Computed values

Formula; Space group; Theory; Result
4H hexagonal silver; -; DFT-r2SCAN; (ρλ)_max (worst transport axis) 10.1 ×10⁻¹⁶ Ω m²
orthorhombic Co₂Ca₃O₇; #36; DFT-HSE06; computed smallest direct gap 1.69 eV